Calculated properties

PBEsol+DMFT predicts that the calcium molybdenum oxide CaMo₂O₅ (P2₁/m) has an electronic heat capacity coefficient of 10.480 mJ/(mol K²).

r2SCAN predicts that Ti2Pd2InAl (P-6m2) has an energy above the ground-state hull of 31 meV atom⁻¹, a cohesion energy of 4.50 eV/atom, a N(E_F) of 0.65 per eV per atom, a bare electronic specific heat coefficient γ of 9.18 mJ/(mol K²) and a mass density of 7.59 g/cc.

r²SCAN+U predicts that the thallium iron osmium oxide TlFeOsO₆ (P312) has an energy above the ground-state hull of 92 meV atom⁻¹, a N(E_F) of 0.35 per eV per atom, a bare electronic specific heat coefficient γ of 7.47 mJ/(mol K²), a mass density of 8.32 g/cc and a ΔH_f (incl. SOC) of -1.184 eV/atom.

a learned potential, harmonic, at constant volume, without any electrons' part, on a structure that the potential relaxed and DFT didn't predicts that Ba11Mn24GeSb24 (Imm2) (element: Ge) has a harmonic phonon heat capacity at 298 K calculated with a machine-learned potential of 1452 J/(mol K).

PBEsol+DMFT predicts that NbFe4Co (F-43m) has an electronic heat capacity coefficient of 125.10 mJ/(mol K²).

r²SCAN+rVV10 gives C₈H₆Br₂Cl₂CuN₄ (P2₁/c) an isochoric molar heat capacity at 50 K of 90 J/(mol K), an isochoric molar heat capacity at 100 K of 152 J/(mol K), an isochoric molar heat capacity at 200 K of 221 J/(mol K), an isochoric molar heat capacity at 298 K of 276 J/(mol K), an isochoric molar heat capacity at 600 K of 402 J/(mol K) and an isochoric molar heat capacity at 1000 K of 478 J/(mol K).

r²SCAN+U predicts that weberite-type Ba₂U₂O₇ has a vibrational contribution to the entropy at 50 K of 35 J/(mol K), a vibrational contribution to the entropy at 100 K of 99 J/(mol K), a vibrational contribution to the entropy at 200 K of 212 J/(mol K), a vibrational contribution to the entropy at 298 K of 299 J/(mol K), a vibrational contribution to the entropy at 600 K of 474 J/(mol K) and a vibrational contribution to the entropy at 1000 K of 610 J/(mol K).

r2SCAN gives the zirconium vanadium gold nitride Zr₂VAuN (P4/mmm) an energy above the ground-state hull of 17 meV atom⁻¹, a cohesion energy of 5.89 eV/atom, a N(E_F) of 0.38 per eV per atom, a bare electronic specific heat coefficient γ of 4.50 mJ/(mol K²), a mass density of 9.21 g/cc and a ΔH_f (incl. SOC) of -1.060 eV/atom.

r²SCAN+DMFT at 600 K with a fixed double counting gives the niobium vanadium sulfide NbV₂S (Cmcm) a magnetic-ion contribution to the states at the poorer edge of the DMFT gap (0 if there is no gap or a wide band sets it) of 0.00 % and an electronic heat capacity coefficient by DMFT of 10.4 mJ/(mol K²).

r2SCAN predicts that frohbergite (FeTe₂) has an isochoric molar heat capacity at 50 K of 18.0 J/(mol K), an isochoric molar heat capacity at 100 K of 45.3 J/(mol K), an isochoric molar heat capacity at 200 K of 64.8 J/(mol K), an isochoric molar heat capacity at 298 K of 69.9 J/(mol K), an isochoric molar heat capacity at 600 K of 73.5 J/(mol K) and an isochoric molar heat capacity at 1000 K of 74.4 J/(mol K). When it is measured, the heat capacity is 73.89 J/(mol K) (302.2 K).

r2SCAN predicts that CaO (P63/mmc) has an entropy (298.15 K) of 39.48 J/(mol K). Experimentally, CaO (Fm-3m) has a standard entropy of 39.78 J/(mol K) (298 K).

r2SCAN predicts that the strontium bismuth fluoride SrBiF₇ (P2₁/m) has a vibrational contribution to the entropy at 50 K of 27.0 J/(mol K), a vibrational contribution to the entropy at 100 K of 77.4 J/(mol K), a vibrational contribution to the entropy at 200 K of 171.0 J/(mol K), a vibrational contribution to the entropy at 298 K of 242.1 J/(mol K), a vibrational contribution to the entropy at 600 K of 386.1 J/(mol K) and a vibrational contribution to the entropy at 1000 K of 497.7 J/(mol K).

PBEsol+DMFT gives the titanium aluminum selenide TiAlSe (P4/nmm) (fixed ZrAlSe cell) an electronic heat capacity coefficient of 5.853 mJ/(mol K²).

r2SCAN predicts that intermetallic CaMgAg (C2/m) has an energy above the ground-state hull of 29 meV atom⁻¹, a cohesion energy of 2.46 eV/atom, a N(E_F) of 0.52 per eV per atom, a bare electronic specific heat coefficient γ of 3.66 mJ/(mol K²) and a mass density of 3.75 g/cc.

r2SCAN predicts that intermetallic ScMgNi₄ (F4̄3m) has an energy above the ground-state hull of 0.0 meV atom⁻¹, a cohesion energy of 4.44 eV/atom, a N(E_F) of 0.65 per eV per atom, a bare electronic specific heat coefficient γ of 9.12 mJ/(mol K²) and a mass density of 6.45 g/cc.

r2SCAN predicts that Pt12ZnSn3 (P4/mmm) has an energy above the ground-state hull of 0.0 meV atom⁻¹, a cohesion energy of 5.36 eV/atom, a N(E_F) of 0.47 per eV per atom, a bare electronic specific heat coefficient γ of 17.6 mJ/(mol K²), a mass density of 18.02 g/cc and a ΔH_f (incl. SOC) of -0.359 eV/atom.

r2SCAN gives HfSe (Pnma) an energy above the ground-state hull of 100 meV atom⁻¹, a cohesion energy of 5.68 eV/atom, a N(E_F) of 0.27 per eV per atom, a bare electronic specific heat coefficient γ of 1.28 mJ/(mol K²), a mass density of 10.8 g/cc and a ΔH_f (incl. SOC) of -1.226 eV/atom.

PBEsol+DMFT predicts that the barium vanadium cobalt phosphide BaVCoP₂ (I4̄m2) (at a pressure of 6 GPa) has an electronic heat capacity coefficient of 20.630 mJ/(mol K²).

PBEsol+DMFT predicts that the hafnium zirconium titanium arsenide HfZrTi₂As₂ (I4mm) has an electronic heat capacity coefficient of 8.106 mJ/(mol K²).

PBEsol+DMFT predicts that the hafnium zirconium titanium nitride HfZr₄TiN₆ (P4mm) has an electronic heat capacity coefficient of 11.38 mJ/(mol K²).

r2SCAN predicts that Cr4PuS8 (R-3m) has an energy above the ground-state hull of 35 meV atom⁻¹, a cohesion energy of 4.33 eV/atom, a N(E_F) of 0.29 per eV per atom, a bare electronic specific heat coefficient γ of 8.7 mJ/(mol K²), a mass density of 4.54 g/cc and a ΔH_f (incl. SOC) of -1.190 eV/atom.

r2SCAN predicts that RbPb(CO₃)₂ (C2/c) has an energy above the ground-state hull of 47 meV atom⁻¹, a cohesion energy of 5.07 eV/atom, a N(E_F) of 0.23 per eV per atom, a bare electronic specific heat coefficient γ of 5.5 mJ/(mol K²), a mass density of 4.53 g/cc and a ΔH_f (incl. SOC) of -1.457 eV/atom.

PBEsol+DMFT predicts that NbSeS (R3̄m) has an electronic heat capacity coefficient of 4.368 mJ/(mol K²).

r2SCAN predicts that B2 YbRh has an energy above the ground-state hull of 0.0 meV atom⁻¹, a cohesion energy of 4.43 eV/atom, a N(E_F) of 1.82 per eV per atom, a bare electronic specific heat coefficient γ of 8.56 mJ/(mol K²), a mass density of 12.07 g/cc and a ΔH_f (incl. SOC) of -0.748 eV/atom.